Simulation summary

formula & space group & functional & result \\
\hline
Fr$_{3}$KH$_{4}$ & Cmmm & r2SCAN+rVV10 shifted to the HSE06 gap & refractive index at long wavelengths 1.77; electronic permittivity 3.12; refractive index at 589 nm 1.85; birefringence at long wavelengths 0.006; birefringence at 589 nm 0.008; onset of direct absorption at 1 per μm 2.84 eV \\
La3SO3 & R-3 & evGW0@r2SCAN & calculated band gap 1.55 eV \\